Calculated properties

[PBEsol] IrPTi (F-43m): V/N = 15.8 Å³/atom
[r2SCAN+rVV10] Cs2PdAt2Cl4 (I4/mmm): V/N = 33.2 Å³/atom
[r2SCAN+rVV10] NaSr4Ni4PtCu2 (P-3m1): ρ = 5.18 g/cc, decomposition energy ΔEd (compound minus competing phases) = 84 meV atom⁻¹, crystal binding energy relative to isolated atoms = 3.68 eV per atom, density of states at the Fermi level = 0.61 per eV per atom
[r2SCAN] MnRhV6 (Amm2): resistivity × MFP, worst axis = 16.0 ×10⁻¹⁶ Ω m², charge-current spin polarization Pj = -8 %
[r2SCAN+rVV10] MgTeSe (Se content 89.6%) (P63mc), random mixed crystal: V/N = 26.7 Å³/atom
[r2SCAN] orthorhombic yttrium tungstate: Raman shift Δν̃ of the most intense peak = 1019 cm⁻¹, area % of the strongest Raman peak = 26, scattering efficiency per unit path length and solid angle of the strongest Raman peak = 110 ×10⁻⁹ per cm per sr, total Raman efficiency S_tot = 400 ×10⁻⁹ per cm per sr, orientationally averaged clamped-ion permittivity = 2.65
[r2SCAN+DMFT at 600 K] Sc4TaN5 (Immm): minimum of the magnetic-ion character at the VBM and at the CBM (DMFT, 0 if gapless or if the gap is set by a wide band) = 0.00 %
[r2SCAN+rVV10] Cl3EuIn (Cmcm): energy above the hull (EAH) = 84 meV atom⁻¹, crystal binding energy relative to isolated atoms = 3.84 eV per atom, ρ = 4.20 g/cc